r2SCAN predicts that NbMnNiPt (Pmmm, orthorhombic) has a volume-normalised absorption cross-section of a small spherical particle in water over 400–700 nm of 8.2 μm²/μm³ and a volume-normalised absorption cross-section of a small spherical particle in water over 700–1350 nm of 2.9 μm²/μm³.